Calculated properties

r2SCAN gives interstitial F in wurtzite GaN (space group P63mc) (remark: F_i can rearrange into a lower defect) an ε(-1/+1) − Ev of 0.10 eV.
r2SCAN with HSE06 band edges predicts that Nb incorporated on the Hf sublattice in tetragonal Ge1 Hf1 O4 (space group I4₁/a) has an ε(0/+1) − Ev of 3.55 eV, an Ec − ε(0/+1) of 2.66 eV and an ε(-1/0) − Ev of 5.03 eV.
DD-RSH-CAM predicts that a S-site vacancy in monoclinic calcium lanthanum gallium sulfide CaLaGa₃S₇ (space group P2₁) (on the 2a site, fractional coordinates 0.19, 0.0, 0.11) (remark: further charges may be stable) has an ε(0/+2) − Ev of 1.90 eV and an Ec − ε(0/+2) of 2.05 eV.
r2SCAN with HSE06 band edges gives Ba on K's site in KAgO (space group I4/mmm) (remark: further charges may be stable) an ε(0/+1) − Ev of 2.89 eV and an Ec − ε(0/+1) of 0.04 eV.
r2SCAN gives C incorporated on the B sublattice paired with C incorporated on the N sublattice in hexagonal BN an ε(0/+1) − Ev of 0.18 eV and an ε(-1/0) − Ev of 4.72 eV.
r2SCAN with HSE06 band edges gives C on O's site in SrWON2 (space group P1) (site 1a at 0.25 0.75 0.27) an ε(+3/+4) − Ev of 0.93 eV.
HSE06 predicts that interstitial W in rhombohedral lanthanum tungsten oxide La₆WO₁₂ (space group R3̄) (remark: further charges may be stable) has an ε(+2/+3) − Ev of 3.22 eV, an Ec − ε(+2/+3) of 1.35 eV, an ε(+1/+2) − Ev of 3.80 eV, an Ec − ε(+1/+2) of 0.77 eV and an ε(0/+1) − Ev of 4.18 eV.
HSE06 gives P on S's site in AsS2 (space group P21) (site 2a at 0.4 0.82 0.25) (remark: further charges may be stable) an ε(-1/+1) − Ev of 0.78 eV and an Ec − ε(-1/+1) of 1.28 eV.